BaSc4Si5O17 (P21/m), (100) surface, ending in 2 O over Sc2O7, from the bulk band edges by HSE06 -> surface electron affinity 1.64 eV
Cs2KFeF6 (Fm-3m), (100) surface, ending in KFeF4 over F, from the bulk band edges by r2SCAN+U -> surface electron affinity 3.04 eV
Sr2NiWO6 (I4/m), (100) surface, ending in O over O, from the bulk band edges by r2SCAN+U -> surface electron affinity 2.98 eV
(001) beta-chromic phosphate surface, top layer a half layer of Cr, then O, from the bulk band edges by r2SCAN+U -> surface electron affinity 3.37 eV
(11-20) FrRuF$_{6}$ surface (R-3m), 12.2 Å thick film by PBEsol -> surface electron affinity 6.39 eV
SnNb(PO4)3 (R3c), (11-20) surface, ending in 4 O over P and 2 P, from the bulk band edges by r2SCAN -> surface electron affinity 7.21 eV
(11-20) LaYBi$_{2}$ surface (R-3m), 9.1 Å thick film by r2SCAN -> surface electron affinity 3.64 eV
marcasite LiO2 (Pnnm), (001) surface, ending in LiO2 over LiO2, from the bulk band edges by r2SCAN -> surface electron affinity 4.32 eV
Ir2S3 (Pbcn), (100) surface, ending in S over Ir, from the bulk band edges by r2SCAN -> surface electron affinity 4.22 eV
Cu2NiO3 (Pmmn), (100) surface, ending in Cu2NiO3 over Cu2NiO3, from the bulk band edges by r2SCAN+U -> surface electron affinity 4.01 eV
Y2Mo3O12 (Pba2), (001) surface, ending in O over Mo and O, from the bulk band edges by r2SCAN -> surface electron affinity 5.18 eV
HfTiS$_{4}$ (C2/m), sheet, 1L by r2SCAN+rVV10 -> surface electron affinity 5.70 eV
(102) BaV$_{3}$O$_{8}$ surface (P-1), top layer a half layer of O, then O, from the bulk band edges by HSE06 -> surface electron affinity 4.75 eV
C5A3 (C5A3), (010) slab, top layer 2 O (out of CaO$_{2}$), then a half layer of Al$_{2}$O$_{2}$, Ca (out of CaO$_{2}$) and 2 O, from the bulk band edges by HSE06 -> surface electron affinity 1.41 eV
(20-1) Cu$_{2}$Ga$_{2}$TeS$_{3}$ surface (C2), top layer Cu, then S, from the bulk band edges by r2SCAN -> surface electron affinity 4.15 eV
HfZrS2Se2 (C2/m), sheet, 2 layers by r2SCAN+D3(BJ) -> surface electron affinity 5.16 eV